crystal, space group, method, result
F6 K2 Pd1 Rb1, "P21/c, monoclinic", r2SCAN, net magnetic moment 0.1 μB/atom
FeCo2Pt8, C2/m, r2SCAN, resistivity times mean free path along worst axis 17.2 ×10⁻¹⁶ Ω m²; spin polarisation of current 24 %